r2SCAN run on Ca2Pd3ZnGa4 [P-4m2, #115] finished: volume of the unit cell (Z = 1) = 189.0 Å³
r2SCAN run on Mn5Co3Sb4 [R3m] finished: volume of the unit cell (hexagonal axes, 36 atoms) = 615.6 Å³, volume per atom = 17.10 Å³